crystal, space group, theory, remark, result
Sb2Se3, "Pnma, No. 62", HSE06+D3, -, unit cell volume (Z = 4) 513.0 Å³; volume per atom 25.65 Å³
Ba3O12Sn4Sr, "Pmm2, No. 25", rigid-ion Morse (force field), doubtful, unit cell volume 278.0 Å³; number of atoms in the cell 20